First-principles data

PBEsol run on ordered GaAs₀.₂₅Sb₀.₇₅ (P-4m2, tetragonal) finished: softest optical mode frequency at q = 0 (negative if unstable) = 47.45 cm-1, average linear thermal expansion coefficient at 300 K = 6.753 ppm/K, mean Gruneisen parameter ⟨γ⟩ (300 K) = 0.765, heat capacity at constant pressure (300 K) = 47.62 J/(mol K), entropy at 298.15 K = 74.98 J/(mol K)
r2SCAN run on Ba3Mg2Au4Zn2 (P-3m1) finished: E above hull = 49 meV per atom, energy of cohesion = 2.95 eV atom⁻¹, density of states at the Fermi level = 0.59 per eV per atom, unrenormalised electronic heat capacity coefficient = 15.3 mJ/(mol K²), crystal density = 7.43 g cm⁻³, formation energy with SOC = -0.577 eV atom⁻¹
r2SCAN run on BaAg₅In (I-4m2, tetragonal) finished: E above hull = 27 meV per atom, energy of cohesion = 2.87 eV atom⁻¹, density of states at the Fermi level = 0.31 per eV per atom, unrenormalised electronic heat capacity coefficient = 5.18 mJ/(mol K²), crystal density = 8.56 g cm⁻³
PBEsol+DMFT run on Co₃IrAl₄ (Im-3m, cubic) finished: Sommerfeld parameter γ = 12.200 mJ/(mol K²)
r2SCAN, harmonic, at constant volume run on V₂AlB₆ (P6/mmm, hexagonal) finished: r2SCAN harmonic phonon heat capacity at 298 K = 135.0 J/(mol K)
r2SCAN run on Hf2ZrCoIr2Al3 (Amm2) finished: E above hull = 37 meV per atom, energy of cohesion = 6.19 eV atom⁻¹, density of states at the Fermi level = 0.48 per eV per atom, unrenormalised electronic heat capacity coefficient = 10.08 mJ/(mol K²), crystal density = 10.86 g cm⁻³, formation energy with SOC = -0.842 eV atom⁻¹
PBEsol+DMFT run on ZnNi2Ga (P4/mmm) finished: Sommerfeld parameter γ = 8.148 mJ/(mol K²)
r2SCAN run on Pd₂Cu₅Au₂ (C2/m, monoclinic) finished: E above hull = 48 meV per atom, energy of cohesion = 3.91 eV atom⁻¹, density of states at the Fermi level = 0.29 per eV per atom, unrenormalised electronic heat capacity coefficient = 6.21 mJ/(mol K²), crystal density = 12.51 g cm⁻³, formation energy with SOC = -0.085 eV atom⁻¹
r2SCAN+rVV10 run on Ba₈AsN₄ (C2/m, monoclinic) finished: E above hull = 60 meV per atom, energy of cohesion = 3.85 eV atom⁻¹, density of states at the Fermi level = 0.17 per eV per atom, unrenormalised electronic heat capacity coefficient = 5.1 mJ/(mol K²), crystal density = 4.78 g cm⁻³
PBEsol+DMFT run on Sc₂Ru₃Pt (R-3m, rhombohedral) finished: Sommerfeld parameter γ = 10.596 mJ/(mol K²)
PBEsol+DMFT run on Ni₅S₅O₃ (Cm, monoclinic) finished: Sommerfeld parameter γ = 25.61 mJ/(mol K²)
r2SCAN run on Pu₂Ir₅B₄ (Fmmm, orthorhombic) finished: E above hull = 0.0 meV per atom, energy of cohesion = 6.81 eV atom⁻¹, density of states at the Fermi level = 0.42 per eV per atom, unrenormalised electronic heat capacity coefficient = 10.9 mJ/(mol K²), crystal density = 16.09 g cm⁻³, formation energy with SOC = -0.717 eV atom⁻¹